Computed values

RuP2 (Pnnm), cell parameters taken from FeP2 | DFT (r2SCAN) | hole mass (harmonic mean over directions): 0.255 m_e | shear modulus (Hill average): 193.9 GPa | Young's modulus (Hill average): 496.0 GPa | Poisson's ratio (Hill average): 0.279 | longitudinal speed of sound in a polycrystal: 9.377 km/s